First-principles data

crystal  space group  functional  result
NaCl-type dysprosium monoselenide  -  r²SCAN  cell volume V 188.3 Å³; number of formula units Z 4; volume per atom 23.54 Å³
bismuth gallium oxide Bi3GaO6  #14  r²SCAN  unit cell volume 277.4 Å³; number of formula units Z 2; volume per atom 13.87 Å³